Crystal; Method; Binding energy [meV/Å²]; Spacing [Å]; Interface dipole [eV]
bilayer with HfS2 on top of MoS2; r2SCAN+rVV10; 15.71; 3.366; 0.009
bilayer with Sb2Te3 on top of WSi2N4; r2SCAN+rVV10; 16.37; 3.541; 0.144
bilayer with Ca(OH)2 on top of MoTeS; r2SCAN+rVV10; 13.8; 2.32; -0.223
bilayer with WTeSe on top of SnSe2; r2SCAN+rVV10; 15.3; 3.46; -0.104
bilayer with MgI2 on top of phosphorene; r2SCAN+rVV10; 12.7; 3.73; -0.120
bilayer with WSSe on top of WSe2; r2SCAN+rVV10; 17.70; 3.548; -0.007
HfSeS on Mo0.75W0.25Te2; r2SCAN+rVV10; 15.44; 3.596; 0.112
TeO2 on phosphorene; r2SCAN+rVV10; 16.71; 3.14; -0.079
bilayer with WSi2N4 on top of GaGeTe; r2SCAN+rVV10; 16.8; 3.62; -0.105
bilayer with PtTe2 on top of MoSTe; r2SCAN+rVV10; 15.59; 3.937; 0.134
WS2 on WSe2; r2SCAN+rVV10; 17.65; 3.541; 0.027
Mo0.75W0.25Se2 on MoSSe; r2SCAN+rVV10; 17.5; 3.54; 0.0222